Simulation summary

| crystal | space group | theory | result |
|---|---|---|---|
| AgRhS2 | Fd-3m | DFT (r2SCAN) | unit cell volume (Z = 16) 1082 Å³ |
| AuSbO$_2$ | R$\bar{3}$m, #166 | DFT (PBEsol) | cell volume V (hexagonal axes, 12 atoms) 206.1 Å³ |
| Cd$_4$Al | Immm, #71 | BEEF-vdW | cell volume 224.4 Å³; number of formula units Z 2; volume per atom 22.44 Å³ |
| InGa$_2$Al$_2$Sb$_5$ | Cm, #8 | DFT-LDA | unit cell volume 582.7 Å³; number of formula units Z 2 |
| SmScGe$_2$O$_7$ | C2, #5 | DFT (r2SCAN) | cell volume (Z = 2) 293.3 Å³ |
| KSrRhF6 | P312 | r2SCAN-L | volume of the unit cell (9 atoms) 149.3 Å³; volume per atom 16.59 Å³ |
| Nb$_3$Mn$_2$Ag | P4/mmm, #123 | DFT (r2SCAN) | cell volume V 92.81 Å³; number of atoms in the cell 6 |
| Ba$_3$AlO | Pm$\bar{3}$m, #221 | DFT (PBEsol) | cell volume 155.9 Å³; number of atoms in the cell 5 |
| CoZnGe | Cmce | DFT (r2SCAN) | cell volume V (Z = 8) 345.6 Å³; volume per atom 14.40 Å³ |
| SrZnSb2 | Pnma | DFT (r2SCAN) | volume of the conventional unit cell (16 atoms) 451.0 Å³ |
| Hf$_3$ZrV$_2$N$_6$ | P$\bar{6}$m2, #187 | DFT (PBEsol) | unit cell volume (12 atoms) 125.8 Å³ |
| WVS₄ | C2/m | PBE+D3(BJ) | volume of the conventional unit cell (Z = 4) 405.6 Å³ |